DFT results

With DFT (r2SCAN), we obtain for Ba2Ga6PdPt in No. 166 an average Bader volume of Ba of 27.9 Å3, an average Bader volume of Pd of 21.7 Å3, an average Bader volume of Pt of 28.0 Å3 and an average Bader volume of Ga of 19.8 Å3. With DFT (r2SCAN), we obtain for SrAuCd in Pnma an average Bader volume of Sr of 19.9 Å3, an average Bader volume of Au of 32.9 Å3 and an average Bader volume of Cd of 25.4 Å3. Calculations on WMo3Cr4 in Pmmm with DFT (r2SCAN) yield an average Bader volume of W of 17.1 Å3, an average Bader volume of Mo of 15.8 Å3 and an average Bader volume of Cr of 11.2 Å3. With DFT (r2SCAN), we obtain for Ca3Pt4Si2 in No. 12 an average Bader volume of Ca of 13.0 Å3, an average Bader volume of Pt of 28.3 Å3 and an average Bader volume of Si of 13.2 Å3.